Simulation summary

Crystal; Symmetry; System; Method; Result; observed
Cr2NaO4; Cmcm, #63; -; r2SCAN meta-GGA; "density 4.70 g cm⁻³; decomposition energy ΔEd (compound minus competing phases) 86 meV/atom; E_coh 4.97 eV per atom"; -
MoCs2O2S2; C2/c, #15; -; r²SCAN, of the electrons alone, at long wavelengths; "linear birefringence 0.196; optical refractive index 1.837"; -
(001)-oriented rock-salt NbC surface; Fm-3m, #225; d_slab = 4.5 Å; DFT (PBE); mean density of states in a window of roughly ±0.2 eV centred on EF 0.347 states/eV per atom; -
Tl3B2Cl9; P-1, #2; -; r²SCAN+rVV10; "density 4.23 g cm⁻³; decomposition energy ΔEd (compound minus competing phases) 52 meV/atom; E_coh 3.41 eV per atom"; -
Be2Ir3Gd; P6/mmm, #191; -; r2SCAN meta-GGA; formation energy per atom -0.70 eV per atom; -
ZnMgSe2; R-3m, #166; -; DFT (PBE); "Poisson's ratio νH in the Hill approximation 0.236; longitudinal wave velocity of the polycrystalline aggregate 4.974 km/s; S-wave velocity of the polycrystalline material 2.923 km/s; ΘD (elastic) 352.3 K"; -
half-Heusler ScAuSn; F-43m; -; r²SCAN+rVV10; formation energy per atom -0.85 eV per atom; -
SrMoSe4; I41/a; -; PET-OMAD-S (machine-learned potential); lowest Γ-point phonon frequency excluding acoustic modes (imaginary reported as negative) 14.69 cm-1; -
Rb3CrMn2As3; Cmme; -; r²SCAN+rVV10; "density 4.54 g cm⁻³; E_coh 3.04 eV per atom; density of states at the Fermi energy 0.143 per eV per atom"; -
GaAl4; Cmcm; -; DFT (PBEsol); V/N 16.5 A^3/atom; -
ZnTe; F-43m; -; DFT (PBEsol); computed Eg^dir 1.024 eV; band gap = 2.2 eV (approximate)
B3N2As; I-4m2, #119; biaxial ε∥ = -0.8%, (001) plane; DFT (PBEsol); computed band gap Eg 0.50 eV; -